DFT results

| Compound | Symmetry | Functional | Energy above hull [meV/atom] | Cohesive energy [eV/atom] | States at Fermi level [per eV per atom] | Unenhanced Sommerfeld coefficient [mJ/(mol K²)] | Density [g/cm³] | Formation energy with spin-orbit coupling [eV/atom] |
|---|---|---|---|---|---|---|---|---|
| SrAg2Au intermetallic | Cmcm, No. 63 | DFT (r2SCAN) | 35 | 3.14 | 0.31 | 2.92 | 9.02 | -0.393 |